We ran DFT-PBEsol on cubic nickel diarsenide (NiAs2) and found that its min. optical phonon freq. at Γ (imag. as negative) is 103.3 cm⁻¹, its average linear thermal expansion coefficient at 300 K is 9.627 ×10⁻⁶ K⁻¹, its overall Grueneisen parameter (T = 300 K) is 1.555, its C_p(300 K) is 70.56 J/(mol K) and its S_298.15 is 87.36 J/(mol K).

When ScMoO4 [C2/m] is calculated with a learned potential, harmonic, on a structure that the potential relaxed and DFT didn't, the first phononic band gap edge ratio from a machine-learned interatomic potential (upper/lower, 1 when there is no gap) is 1, the vibrational zero-point energy calculated with a machine learning force field is 72.6 meV/atom and the vibrational contribution to the entropy at T = 298 K (ML potential) is 100.8 J/(mol K).